Calculated properties

1. CsLi2I3 (Cmcm): r2SCAN meta-GGA unit-cell volume 889.0 Å³, number of formula units Z 4
2. monoclinic AuGa16Ni7S32 (#12): r2SCAN+rVV10 unit-cell volume (Z = 2) 2196 Å³
3. monoclinic O4TiW (#10): r2SCAN+U unit-cell volume 198.7 Å³, number of formula units Z 3, volume per atom 11.04 Å³
4. monoclinic BiLaNa2Te4 (#5): r2SCAN+rVV10 unit-cell volume 535.5 Å³, number of formula units Z 2, volume per atom 33.47 Å³
5. orthorhombic SnTi3: DFT (PBEsol) unit-cell volume 277.4 Å³, number of atoms in the cell 16
6. orthorhombic Al2Ga2Pd3Sr2Zn (#24): PET-OMat-S (machine-learned potential) unit-cell volume 825.7 Å³, number of atoms in the cell 40, volume per atom 20.64 Å³
7. TaNbV10 (C2/m): r2SCAN meta-GGA unit-cell volume 338.7 Å³, number of formula units Z 2
8. ZnHgCl4 (P-4m2): PBE+D3(BJ) unit-cell volume 158.2 Å³, number of formula units Z 1
9. TaNb2AlB8 (P6/mmm): r2SCAN meta-GGA unit-cell volume 108.6 Å³, number of formula units Z 1
10. monoclinic Al4As5Ga2P (#8): MACE-MPA-0 (machine-learned potential) unit-cell volume 555.1 Å³, number of atoms in the cell 24
11. A15 Cr3Ru: SevenNet-0 (machine-learned potential) unit-cell volume 99.41 Å³, number of atoms in the cell 8
12. CrGa4Ge (C2/m): r2SCAN meta-GGA unit-cell volume (144 atoms) 2638 Å³, volume per atom 18.32 Å³
13. Cu3AuI4 (P-43m): rSCAN unit-cell volume 230.2 Å³, number of atoms in the cell 8, volume per atom 28.77 Å³
14. tetragonal PtRu2TeTi2 (#139): r2SCAN meta-GGA unit-cell volume 460.6 Å³, number of atoms in the cell 24
15. cubic NU: r2SCANh unit-cell volume 120.6 Å³, number of atoms in the cell 8
16. orthorhombic PtRh3Ru2 (#63): r2SCAN meta-GGA unit-cell volume (24 atoms) 334.1 Å³
17. triclinic Cl4CuLi (#2): r2SCAN+rVV10 unit-cell volume 121.7 Å³, number of atoms in the cell 6
18. TaMo7 (P4/mmm): MACE-MPA-0 (machine-learned potential) unit-cell volume (8 atoms) 127.8 Å³
19. monoclinic AlLiNi3O5 (#12): r2SCAN+U unit-cell volume 348.0 Å³, number of formula units Z 4
20. HfZrN2 (P-6m2): DFT (PBE) unit-cell volume 47.64 Å³, number of formula units Z 1, volume per atom 11.91 Å³
21. monoclinic BaO3Se (#11): HSE06 hybrid DFT unit-cell volume 176.9 Å³, number of formula units Z 2
22. NaIn2 (Fd-3m): revPBE+D3(BJ) unit-cell volume (24 atoms) 646.0 Å³, volume per atom 26.92 Å³
23. tetragonal BaFeP (#129): PET-OMat-S (machine-learned potential) unit-cell volume (6 atoms) 150.9 Å³
24. tetragonal Cl4PbSr (#123): rSCAN unit-cell volume (Z = 1) 169.1 Å³